Computed values

Within HSE, KLi2OsBr8 (P-1) is found to have a calculated least direct gap of 1.17 eV.

Within r²SCAN, ordered Rb1.5Li0.5CrO4 (P-3m1) is found to have a quadrupole coupling size (Cr) of 3.82 MHz and a highest NQR line (Cr) of 1.91 MHz.

Within r²SCAN, Ba2Si3O8 (P21/c) (T = 600 K) is found to have a frequency below which heat is carried (50%) of 57 cm-1 and a frequency below which heat is carried (90%) of 601 cm-1.

Interstitial Li in Bi2S6O21 (P-1) (in the growth that favours it most) was studied in r2SCAN+rVV10 with HSE06 band edges, where its formation energy with Fermi level in mid gap equals 0.77 eV.